With LDA, we obtain for SnTi$_5$ (P$\bar{3}$m1) a conventional cell volume of 99.72 Å³, a number of formula units Z of 1 and a volume per atom of 16.62 Å³.
Calculations on Ba2TiRuO6 (P4/mmm) with PBE yield a conventional cell volume (10 atoms) of 129.9 Å³ and a volume per atom of 12.99 Å³.
With r²SCAN, we obtain for Mg3AgIn12 (P4/mmm) a conventional cell volume of 384.8 Å³ and a number of atoms in the cell of 16.
Calculations on CoPSe (P2$_1$3) with optPBE-vdW yield a conventional cell volume of 180.2 Å³ and a number of formula units Z of 4.